Calculated properties

crystal  symmetry  method  result
Ba2Zn6GaAl  C2/m  r2SCAN meta-GGA  volume of the unit cell 455.0 Å³; number of formula units Z 2; volume per atom 22.75 Å³
Mg24CrV5O30  C2/m  r2SCAN+U  volume of the unit cell (120 atoms) 1140 Å³
Sc2AuTl  P4/mmm  r2SCAN meta-GGA  volume of the unit cell 84.92 Å³; number of atoms in the cell 4
Lu2RuO5  P21/c  r2SCAN meta-GGA  volume of the unit cell 383.7 Å³; number of atoms in the cell 32